Computed values

crystal & space group & method & result \\
\hline
trigonal BaLa2Co & P-3m1 & r²SCAN & volume of the conventional unit cell (Z = 1) 148.2 Å³ \\
monoclinic Tl2HfSeS2 & P21/m & r2SCAN+rVV10 & volume of the conventional unit cell (Z = 2) 310.9 Å³ \\
tetragonal GeZrO3 & P4mm & GGA-PBEsol & volume of the conventional unit cell 69.09 Å³; number of formula units Z 1 \\
33R-SiC & R3m & PET-OMat-S (machine-learned potential) & volume of the conventional unit cell (hexagonal axes, 66 atoms) 692.0 Å³; volume per atom 10.49 Å³ \\
NiAs-type chromium(II) telluride & - & BLYP & volume of the conventional unit cell 101.6 Å³; number of formula units Z 2 \\
Hg3Al3S3I2Br & P31m & SOGGA & volume of the conventional unit cell 328.4 Å³; number of formula units Z 1 \\
TlFe(SO4)2 & R-3 & r2SCAN+U & volume of the conventional unit cell (hexagonal axes) 503.6 Å³; number of atoms in the cell 36; volume per atom 13.99 Å³ \\
trigonal GaAlN2 & P3m1 & GGA-PBE & volume of the conventional unit cell 44.80 Å³; number of formula units Z 1; volume per atom 11.20 Å³ \\
cubic TiSn3Sb5 & P-43n & GGA-PBEsol & volume of the conventional unit cell 1932 Å³; number of formula units Z 8 \\
tetragonal CaThCoH5 & I4mm & r²SCAN & volume of the conventional unit cell (16 atoms) 173.6 Å³ \\
tetragonal CsCo2S2 & I4/mmm & r²SCAN & volume of the conventional unit cell (Z = 2) 208.0 Å³ \\
CrB-type YCo & Cmcm & MACE-MPA-0 (machine-learned potential) & volume of the conventional unit cell (Z = 4) 162.6 Å³; volume per atom 20.33 Å³ \\
orthorhombic K2PdCl2F2 & Cmmm & r²SCAN & volume of the conventional unit cell 307.4 Å³; number of atoms in the cell 14 \\
orthorhombic LaSi (lanthanum monosilicide) & Cmcm & r²SCAN & volume of the conventional unit cell (Z = 8) 412.8 Å³; volume per atom 25.80 Å³ \\
Cs2Sr3Cl8 & C2/m & r²SCAN & volume of the conventional unit cell (Z = 2) 1041 Å³ \\
K2SnAs2S6 & P-3 & r2SCAN+rVV10 & volume of the conventional unit cell (Z = 1) 277.4 Å³ \\